Task: estimate the hybrid DFT (HSE06) result for a bismuth-site vacancy (V_{Bi}) in Ba-Mg-Bi compound BaMg5Bi4 [P-3m1] (2d position, fractional coordinates 1/3, 2/3, 0.4).
Answer: (+/0) CTL above the VBM 0.55 eV, (+/0) CTL below the CBM 0.04 eV, (0/−) CTL above the VBM 0.59 eV and (0/−) CTL below the CBM 0.00 eV

Task: estimate the r2SCAN+U result for zinc platinum chromium oxide (ZnPtCrO3) [P3m1] (remark: the magnetic order is undecided).
Answer: maximum atomic magnetic moment μ_max 2.46 μB, μ_0M_s 0.00 T, absolute value of the spin polarization at EF 0.00 % and magnetic energy difference ΔE = E_other − EFM (lowest-energy other order) -1 meV per magnetic atom

Q: What does r2SCAN+U give for NH4VP2O7 [P2_1/c]?
A: The net magnetic moment μ is 0.1 μB per atom.

Q: What does DFT (r2SCAN) give for the Y-Ag-Zn compound YAg5Zn7 [Imm2]?
A: The ρ × λ (worst axis) is 16.9 ×10⁻¹⁶ Ω m².

Task: estimate the r2SCAN+U result for yttrium cobalt fluoride (Y2CoF8) [C2/m].
Answer: formation energy relative to the convex hull 52 meV per atom and crystal density 4.45 g/cm³

Q: What does r2SCAN+U give for monoclinic KCrF3?
A: The RMS atomic displacement (K, a axis, 298 K) is 0.146 Å, the √⟨u_b²⟩ of K at 298 K is 0.143 Å, the rms vibrational amplitude of potassium in the c direction at 298 K is 0.144 Å, the RMS atomic displacement (Cr, a axis, 298 K) is 0.091 Å, the √⟨u_b²⟩ of Cr at 298 K is 0.096 Å and the rms vibrational amplitude of chromium in the c direction at 298 K is 0.095 Å.

Q: What does DFT (r2SCAN) give for niobium selenide (NbSe4) [P4/mcc] (remark: metallic, and in good metals electrons carry most of the heat)?
A: The Pugh ratio (K/G) is 1.40, the longitudinal speed of sound is 4.30 km/s, the S-wave velocity VS is 2.60 km/s, the mean sound velocity vm is 2.87 km/s, the Debye temp. is 301 K and the amorphous limit of the lattice thermal conductivity is 0.66 W/mK.

Task: estimate the r2SCAN+rVV10 result for Sb3AsTe3 [R-3m].
Answer: E_form -0.1 eV per atom

Task: estimate the DFT (r2SCAN) result for the Fe-Rh-Al compound Fe2Rh5Al [Pbam].
Answer: DOS at EF 0.58 per eV per atom

Task: estimate the DFT (r2SCAN) result for yttrium niobium sulfide (YNb3S6) [P6_3/mcm] (temperature: 600 K).
Answer: lattice component of thermal conductivity (κl) 5.6 W/mK, κ_lat without phonon-isotope scattering 5.6 W/mK, κL at 100 nm grain size 3.8 W/mK, thermal diffusivity α (lattice only) 2.8 mm²/s, constant-volume volumetric heat capacity ρc_v 1.98 MJ/(m³ K) and heat-capacity-weighted anharmonic linewidth-to-frequency ratio in percent 1.0

Task: estimate the r2SCAN+rVV10 result for cubic LaSe(100) grown on rhombohedral Sb2Te3(0001).
Answer: minimum distance across the interface d_min 3.23 Å and potential step due to the interface dipole -1.84 eV

Task: estimate the DFT (r2SCAN) result for amorphous Sn26.6Si4.7Ga2.4O66.3 (remark: a learned potential made the glass).
Answer: ε(0) 13.552

Task: estimate the DFT (r2SCAN) result for the (103) surface of calcium manganese phosphide (CaMn2P2) [I4/mmm] (Mn termination above P).
Answer: local magnetic moment of the topmost Mn atoms 3.89 μB

Q: What does DFT (r2SCAN) give for lithium gallium sulfide (Li5GaS4) [P2_1/m]?
A: The E_form is -1.4 eV per atom.

Q: What does DFT (r2SCAN) give for potassium calcium vanadium oxide (K2CaV2O7) [P-1]?
A: The electron Fröhlich coupling constant is 12.9, the αh is 11.6 and the average longitudinal optical (LO) phonon energy is 49 meV.

Task: estimate the DFT (PBEsol) result for Co2RhAl3 [P4/mmm].
Answer: mean density of states in a window of roughly ±0.2 eV centred on EF 0.426 states/eV per atom, DOS spin polarization near EF 15.36 % and maximum spin magnetic moment on a single atom 0.106 μB

Task: estimate the DFT (r2SCAN) result for a two-dimensional (2D) nanosheet of iron tantalum sulfide (FeTa2S6) [C2/m] (1L).
Answer: mean density of states in a window of roughly ±0.2 eV centred on EF 0.158 states/eV per atom, DOS spin polarization near EF -13.96 % and maximum spin magnetic moment on a single atom 2.498 μB

Task: estimate the DFT (r2SCAN) result for barium zinc oxide (BaZnO) [P4/nmm].
Answer: crystal density 6.31 g/cm³, signed distance to the hull of all other phases (positive above) 42 meV per atom, cohesive energy 3.94 eV per atom and density of states at the Fermi level 0.11 per eV per atom

Task: estimate the WC result for the Mn-Sn compound MnSn2 [I4/mmm] (remark: not the ground state).
Answer: mean density of states in a window of roughly ±0.2 eV centred on EF 0.791 states/eV per atom, average vF 5.205 10⁵ m/s, DOS spin polarization near EF -33.48 % and maximum spin magnetic moment on a single atom 3.255 μB
Experimentally, MnSn2 (tetragonal, I4/mcm) has an ordered moment of 2.33 μB (for Mn, 4.2 K).

Task: estimate the DFT (r2SCAN) result for the (11-20) surface of Cu3VTe3S [R3m] (ending in Te (out of CuTe) over Cu (out of CuTe) and CuVTeS).
Answer: outward displacement of the outermost Te atoms relative to the slab centre 0.01 Å

Q: What does r2SCAN+rVV10 with HSE06 band edges give for orthorhombic Ag3PSe4(010) with a tetragonal Y2BiO2(101) overlayer (remark: this method failed a lab check: a barrier's change between two metals on one substrate)?
A: The n-SBH is 0.62 eV and the p-SBH is 0.70 eV.

Q: What does hybrid DFT (HSE06) give for chalconatronite (Na2Cu(CO3)2·3H2O)?
A: The calculated band-gap energy is 4.0 eV.

Q: What does DFT (r2SCAN) give for Lu3AlO6 [Cmc21]?
A: The elastic stiffness constant C44 is 68.7 GPa, the elastic stiffness constant C55 is 61.4 GPa and the elastic stiffness constant C66 is 56.7 GPa.

Task: estimate the r2SCAN+rVV10 result for KAs4O6Cl [P6/mmm].
Answer: mean Bader charge on potassium atoms 0.91 e, mean Bader charge on arsenic atoms 1.77 e, mean Bader charge on oxygen atoms -1.20 e and mean Bader charge on chlorine atoms -0.76 e